DFT results

| crystal | space group | system | functional | result |
|---|---|---|---|---|
| trigonal HfVCl6 | P-31c | - | r²SCAN+U+rVV10 | share of the heat-carrying phonons' scattering that is by four-phonon collisions at 300 K by the Boltzmann equation in r2SCAN+U 11.0 %; free path beyond which half of the heat is carried at 300 K by the Boltzmann equation in r2SCAN+U 21.5 nm |
| wolframite-type MgWO4 | P2/c | - | r²SCAN+U | share of the heat-carrying phonons' scattering that is by four-phonon collisions at 300 K by the Boltzmann equation in r2SCAN+U 4.0 %; rise in the lattice thermal conductivity in r2SCAN+U at 300 K with one isotope of each element 1.03 % |
| Ni2MnCl6 | P-3m1 | temperature: 300 | r²SCAN+U+rVV10 | share of the heat-carrying phonons' scattering that is by four-phonon collisions at 300 K by the Boltzmann equation in r2SCAN+U 8.0 %; free path beyond which half of the heat is carried at 300 K by the Boltzmann equation in r2SCAN+U 18.0 nm |
| rhombohedral Ba3Ni2O6 | R-3c | temperature: 300 | r²SCAN+U | share of the heat-carrying phonons' scattering that is by four-phonon collisions at 300 K by the Boltzmann equation in r2SCAN+U 5.0 %; free path beyond which half of the heat is carried at 300 K by the Boltzmann equation in r2SCAN+U 37.4 nm |
| tetragonal MgVO2 | P4mm | temperature: 300 | r²SCAN+U | share of the heat-carrying phonons' scattering that is by four-phonon collisions at 300 K by the Boltzmann equation in r2SCAN+U 12.7 %; free path beyond which half of the heat is carried at 300 K by the Boltzmann equation in r2SCAN+U 40.7 nm |